[r2SCAN] MnRh3Zn3 in R-3m, #166: mean Bader effective charge QB of Mn = 0.84 e, mean Bader effective charge QB of Rh = -0.67 e, mean Bader effective charge QB of Zn = 0.39 e
[r2SCAN] Sc2Ir2Ga in Immm, #71: mean Bader effective charge QB of Sc = 1.64 e, mean Bader effective charge QB of Ir = -1.76 e, mean Bader effective charge QB of Ga = 0.23 e
[r2SCAN] Rh2CuB in Cmcm, #63: mean Bader effective charge QB of Rh = -0.18 e, mean Bader effective charge QB of Cu = 0.17 e, mean Bader effective charge QB of B = 0.18 e
[r2SCAN+rVV10] Ba2LaInSe4 in P2/m, #10: mean Bader effective charge QB of Ba = 1.43 e, mean Bader effective charge QB of La = 1.83 e, mean Bader effective charge QB of In = 0.57 e, mean Bader effective charge QB of Se = -1.32 e